Formula & Space group & Case & Theory & Remark & Formation energy [eV] \\
\hline
LiPd$_2$ & Fd$\bar{3}$m & neutral missing Li atom (V$_\text{Li}$), in the lithium-rich limit, using a cell of 24 atoms & WC & doubtful: it includes the strain energy of another functional's geometry & 2.80 \\